Computed values

Compound & Space group & Theory & Remark & Result \\
\hline
Ti$_6$O & P$\bar{3}$1m, trigonal & HISS & - & unit cell volume 104.4 Å³; number of formula units Z 1; volume per atom 14.92 Å³ \\
Rb$_3$PdNb$_4$(PO$_4$)$_8$ & P1, triclinic & PBEsol & - & unit cell volume 766.1 Å³; number of formula units Z 1 \\
Nb$_2$CoRh$_5$ & I4/mmm, tetragonal & r2SCAN & - & unit cell volume 224.9 Å³; number of formula units Z 2 \\
Hf$_6$Nb$_6$Sn$_3$Si & R$\bar{3}$, rhombohedral & r2SCAN & - & unit cell volume (hexagonal axes) 939.5 Å³; number of formula units Z 3 \\
CaFeBN & P4/nmm, tetragonal & r2SCAN & - & unit cell volume 96.88 Å³; number of formula units Z 2; volume per atom 12.11 Å³ \\
La$_3$YAu$_4$Ge$_4$ & C2/m, monoclinic & PBEsol & - & unit cell volume (24 atoms) 540.9 Å³; volume per atom 22.54 Å³ \\
Zr2Sn2SSe7 & Cm & PBE+D3(BJ) & - & unit cell volume 594.1 Å³; number of formula units Z 2 \\
TiTaMo$_4$ & Cmmm, orthorhombic & EAM (force field) & - & unit cell volume 194.1 Å³; number of atoms in the cell 12 \\
ScAl$_3$GeO$_8$ & Cm, monoclinic & MACE-MPA-0+D3(BJ) (machine-learned potential) & - & unit cell volume (Z = 2) 281.3 Å³ \\
HgCu$_5$ & P$\bar{6}$2m, hexagonal & PBEsol & - & unit cell volume 76.79 Å³; number of formula units Z 1 \\
La$_4$Cu$_4$O$_9$ & Pmm2, orthorhombic & r2SCAN+U & - & unit cell volume (Z = 1) 290.5 Å³; volume per atom 17.09 Å³ \\
YNb$_2$Ge$_2$ & Fmmm, orthorhombic & PBEsol & doubtful: it relaxed to a cell whose proportions differ from the given one's by over 8% & unit cell volume (Z = 4) 379.9 Å³; volume per atom 18.99 Å³ \\
MgZr$_3$ & P6$_3$/mmc, hexagonal & PET-OMAD-S (machine-learned potential) & - & unit cell volume (8 atoms) 173.5 Å³; volume per atom 21.69 Å³ \\
RbNaLiSb & R3m, rhombohedral & r2SCAN & - & unit cell volume (hexagonal axes, Z = 3) 429.8 Å³ \\
NaLi$_3$TiS$_4$ & P$\bar{4}$3m, cubic & PET-OMat-S (machine-learned potential) & - & unit cell volume (9 atoms) 208.5 Å³ \\
TlPS2Se2 & P1 & PBEsol & - & unit cell volume 157.3 Å³; number of atoms in the cell 6; volume per atom 26.22 Å³ \\